Calculated properties

[r2SCAN meta-GGA] Cu₂HoSi₂ (I4/mmm): principal component of the electric field gradient at the copper site = -1.33 ×10²¹ V/m², Cu quadrupolar asymmetry parameter ηQ = 0.00, absolute value of the nuclear quadrupole coupling constant of copper = 7.09 MHz, highest NQR transition frequency for Cu = 3.55 MHz, principal component of the electric field gradient at the silicon site = 1.06 ×10²¹ V/m², Si quadrupolar asymmetry parameter ηQ = 0.00